{"compound": "Mn₃Pb", "space_group": "P6₃/mmc", "method": "PBEsol", "lowest optical phonon frequency at Γ (imaginary shown as negative) [cm⁻¹]": 21.85}